Formula & Symmetry & Method & Remark & Result \\
\hline
KPb$_{2}$I$_{5}$ & I4/mcm, No. 140 & r²SCAN+rVV10 & - & net magnetic moment per formula unit 0.00 μB \\
TiVMo$_{2}$C$_{4}$ & P-3m1, No. 164 & r²SCAN & - & total magnetic moment 0.00 μB/formula unit \\
CrMnO$_{2}$F$_{2}$ & Cmmm, No. 65 & DFT-LDA & another spin order may be lower & total magnetic moment 7.00 μB per formula unit \\
half-Heusler LiAuSb & - & r²SCAN & - & net magnetic moment 0.00 μB/formula unit \\
spinel ZnCr$_{2}$S$_{4}$ & Fd-3m, No. 227 & revPBE & - & magnetic moment 5.99 μB per formula unit \\
Cu$_{2}$MgSiSe$_{2}$S$_{2}$ & C2, No. 5 & r²SCAN & - & net moment 0.00 μB per formula unit \\
Np$_{2}$Zr$_{3}$Si$_{4}$ & P2$_{1}$/c, No. 14 & r²SCAN & - & total spin moment per formula unit 0.00 μB \\
Cs$_{2}$Na$_{2}$HfO$_{4}$ & Ibam, No. 72 & r²SCAN+rVV10 & - & magnetic moment 0.00 μB/formula unit \\
Hf$_{2}$FeZn & P4/mmm, No. 123 & PBEsol+SOC & - & total spin moment 0.39 μB/formula unit \\
NiMo$_{2}$O$_{7}$ & Pnna, No. 52 & r²SCAN+U+rVV10 & the magnetic order is undecided & magnetic moment 0.00 μB per formula unit \\
SrIn & Pm-3m & r²SCAN & - & net moment per formula unit 0.00 μB \\
BaZnW2Te6 & Cmcm & r²SCAN & - & net moment per formula unit 0.00 μB \\
FeIrGa & P-62m, No. 189 & DFT-LDA & - & magnetic moment 2.94 μB per formula unit \\
BiGa$_{2}$S$_{4}$ & P4/nnc, No. 126 & r²SCAN & - & total magnetic moment 0.00 μB per formula unit \\
Ti$_{3}$TaGe$_{2}$C$_{2}$ & P3m1, No. 156 & r²SCAN & - & magnetic moment 0.00 μB/formula unit \\
KNbSe$_{2}$ & P-6m2, No. 187 & r²SCAN+rVV10 & - & net moment 0.00 μB per formula unit \\